Simulation summary

## FeNi2W (P4/mmm)
PET-OMat-S (machine-learned potential) results
conventional cell volume (Z = 1): 47.11 Å³
volume per atom: 11.78 Å³

## BrFOSn2 (Cmme)
r2SCAN results
conventional cell volume (Z = 4): 409.8 Å³
volume per atom: 20.49 Å³

## Sr2ThLi2S5 (C2/m)
r2SCAN results
conventional cell volume (Z = 2): 466.2 Å³
volume per atom: 23.31 Å³

## AgAlCu (F-43m)
SevenNet-0 (machine-learned potential) results
conventional cell volume: 209.6 Å³
number of formula units Z: 4

## Ge4InNi3Y2 (P-4m2)
r2SCAN results
conventional cell volume: 171.3 Å³
number of formula units Z: 1

## Ba3CaCl4F4 (I4mm)
PET-MAD-S 1.6 (machine-learned potential) results
conventional cell volume (24 atoms): 532.6 Å³
volume per atom: 22.19 Å³

## NaNb2S4 (Pmm2)
r2SCAN+rVV10 results
conventional cell volume: 140.7 Å³
number of formula units Z: 1
volume per atom: 20.10 Å³

## Ga2AlPAs2 (Cm)
PET-OMat-S (machine-learned potential) results
conventional cell volume: 272.5 Å³
number of atoms in the cell: 12

## Ta5WC2N4 (Cm)
PBE results
conventional cell volume (Z = 2): 279.6 Å³
volume per atom: 11.65 Å³

## MnNi7O12 (Im-3)
PBE+U results
conventional cell volume (Z = 2): 382.8 Å³

## OSe3Sr4 (R-3m)
optPBE-vdW results
conventional cell volume (hexagonal axes, 24 atoms): 659.8 Å³
volume per atom: 27.49 Å³

## B4CCl6O (R3m)
PET-OMat-S+D3(BJ) (machine-learned potential) results
conventional cell volume (hexagonal axes, 36 atoms): 789.6 Å³

## C9H13NO5 (P-1)
r2SCAN+rVV10 results
conventional cell volume: 483.8 Å³
number of atoms in the cell: 56
volume per atom: 8.640 Å³

## CoCuSn4 (P4/mmm)
LDA results
conventional cell volume (6 atoms): 117.5 Å³

## As2K3S8Sm (C2/c)
vdW-DF-cx results
conventional cell volume (56 atoms): 1518 Å³

## Cu3Au-type Ir3V
r2SCAN results
conventional cell volume: 55.58 Å³
number of atoms in the cell: 4
volume per atom: 13.89 Å³